Formula  Symmetry  Method  Remark  Result
InGa2P2As  Imm2  PBEsol  -  hole conductivity effective mass (directional harmonic mean) 0.134 mₑ; shear modulus (VRH average) 41.45 GPa; aggregate Young's modulus Y (VRH) 104.5 GPa; Poisson's ratio (Hill) 0.261; empirically predicted hardness HV 6.259 GPa
Ag3GeF7  R3m  LDA  doubtful  hole conductivity effective mass (directional harmonic mean) 3.075 mₑ
BaSr2CdTe4  Cmmm  PBEsol  -  hole conductivity effective mass (directional harmonic mean) 0.312 mₑ; shear modulus (VRH average) 17.17 GPa; aggregate Young's modulus Y (VRH) 44.77 GPa; Poisson's ratio (Hill) 0.304; polycrystalline longitudinal sound velocity 3.321 km/s
Fr2NiH4  I4/mmm  HSE06  doubtful  hole conductivity effective mass (directional harmonic mean) 8.020 mₑ
BaSrTl4O4  P2/m  LDA  doubtful  hole conductivity effective mass (directional harmonic mean) 0.596 mₑ
CdHg5O6  P-1  rev-vdW-DF2  doubtful  hole conductivity effective mass (directional harmonic mean) 1.140 mₑ
CsLi2P  R-3m  r2SCAN  -  hole conductivity effective mass (directional harmonic mean) 0.511 mₑ
Na2AlScTe4  P2/m  r2SCAN  doubtful: the gap is so narrow that the bands may be inverted  hole conductivity effective mass (directional harmonic mean) 0.304 mₑ